Computed values

Calculations on PbCu2O2 (C2/c, monoclinic) with AMSET without the carriers' screening of phonons (r2SCAN's bands fitted to HSE06's, with spin-orbit coupling) yield an AMSET electron drift mobility at T = 900 K of 11 cm²/(V s), a (S²σ)_max (n-type, T = 900 K, AMSET) of 4.6 μW/(cm K²), an n-type Seebeck coefficient S (10¹⁹ cm⁻³, 900 K, AMSET) of -346 uV/K, a maximum figure of merit zT under electron doping at 900 K using an assumed lattice thermal conductivity of 0.32, an electron drift mobility along the second-best axis at T = 900 K from AMSET of 11 cm²/(V s) and a polar optical phonon scattering rate of electrons in the pure crystal at 900 K of 294.1 per ps.